DFT results

* GaP$_3$O$_9$ (gallium metaphosphate) in Cc: hybrid DFT (HSE06) optical dielectric constant 2.56, index of refraction 1.60, optical birefringence 0.015, below-bandgap Fresnel reflectance 0.053, optical polarizability 12.7 Å³ per formula unit
* Cr$_2$GaNaO$_8$ in C2/m: DFT (r2SCAN) optical dielectric constant 3.56, ε$_0$ − ε$_∞$ 4.47, index of refraction 1.89, optical birefringence 0.163, below-bandgap Fresnel reflectance 0.094, optical polarizability 17.3 Å³ per formula unit
* CoBPO$_6$H$_2$ in P3$_1$21: hybrid DFT (HSE06) optical dielectric constant 2.71, index of refraction 1.65, optical birefringence 0.035, below-bandgap Fresnel reflectance 0.059, optical polarizability 8.85 Å³ per formula unit
* ZnV2O6 in Pbcn: hybrid DFT (HSE06) optical dielectric constant 5.75, index of refraction 2.40, optical birefringence 0.198, below-bandgap Fresnel reflectance 0.169, optical polarizability 13.2 Å³ per formula unit
* SeS (selenium monosulfide) in C2: hybrid DFT (HSE06) optical dielectric constant 6.01, index of refraction 2.45, optical birefringence 0.607, below-bandgap Fresnel reflectance 0.177, optical polarizability 8.10 Å³ per formula unit
* Sc$_5$YN$_6$ in C2/m: hybrid DFT (HSE06) optical dielectric constant 8.40, index of refraction 2.90, optical birefringence 0.006, below-bandgap Fresnel reflectance 0.237, optical polarizability 24.3 Å³ per formula unit
* kyawthuite (bismuth antimonate): DFT (r2SCAN) optical dielectric constant 4.95, ε$_0$ − ε$_∞$ 14.9, index of refraction 2.23, optical birefringence 0.112, below-bandgap Fresnel reflectance 0.144, optical polarizability 10.7 Å³ per formula unit
* Ba5Bi2O2 in P4/mmm: r²SCAN and r²SCAN+rVV10 optical dielectric constant 8.39, ε$_0$ − ε$_∞$ 23.5, index of refraction 2.90, optical birefringence 0.238, below-bandgap Fresnel reflectance 0.237, optical polarizability 51.8 Å³ per formula unit
* SnTi$_3$O$_7$ in P2$_1$/m: hybrid DFT (HSE06) optical dielectric constant 5.65, index of refraction 2.38, optical birefringence 0.082, below-bandgap Fresnel reflectance 0.166, optical polarizability 19.1 Å³ per formula unit
* MgCN$_2$ (magnesium cyanamide) in P6$_3$/mmc: hybrid DFT (HSE06) optical dielectric constant 3.20, index of refraction 1.79, optical birefringence 0.509, below-bandgap Fresnel reflectance 0.080, optical polarizability 4.39 Å³ per formula unit
* GaMn$_2$ZnO$_6$ in P1: hybrid DFT (HSE06) optical dielectric constant 6.09, index of refraction 2.47, optical birefringence 0.084, below-bandgap Fresnel reflectance 0.179, optical polarizability 14.8 Å³ per formula unit
* GaIn$_4$AgSe$_8$ in P-42m: hybrid DFT (HSE06) optical dielectric constant 6.75, index of refraction 2.60, optical birefringence 0.013, below-bandgap Fresnel reflectance 0.197, optical polarizability 60.8 Å³ per formula unit
* Fe$_2$CuAgO$_4$ in P-6m2: hybrid DFT (HSE06) optical dielectric constant 6.15, index of refraction 2.48, optical birefringence 0.165, below-bandgap Fresnel reflectance 0.181, optical polarizability 14.4 Å³ per formula unit
* SrAl2S4 in Cccm: hybrid DFT (HSE06) optical dielectric constant 4.16, index of refraction 2.04, optical birefringence 0.103, below-bandgap Fresnel reflectance 0.117, optical polarizability 20.3 Å³ per formula unit
* Ga$_2$Si$_2$O$_7$ in C2/m: hybrid DFT (HSE06) optical dielectric constant 3.12, lowest optical phonon frequency ω$_{opt}$(Γ) 94 cm^-1, maximum phonon frequency ω$_{max}$ at Γ (with NAC) 1303 cm^-1
* scheelite-type strontium molybdate in I4$_1$/a: HSEsol optical dielectric constant 3.38
* Bi3MnO7 in Pm: r²SCAN+U and HSE06 optical dielectric constant 7.02, ε$_0$ − ε$_∞$ 22.1, index of refraction 2.65, optical birefringence 0.091, below-bandgap Fresnel reflectance 0.204, optical polarizability 24.3 Å³ per formula unit
* ZnGa4As4S in R3m: DFT (r2SCAN) optical dielectric constant 10.1, ε$_0$ − ε$_∞$ 2.54, index of refraction 3.17, optical birefringence 0.095, below-bandgap Fresnel reflectance 0.271, optical polarizability 39.8 Å³ per formula unit
* Al$_3$Te$_3$I in Pnma: r²SCAN and r²SCAN+rVV10 optical dielectric constant 6.06, ε$_0$ − ε$_∞$ 1.48, index of refraction 2.46, optical birefringence 0.247, below-bandgap Fresnel reflectance 0.178, optical polarizability 34.6 Å³ per formula unit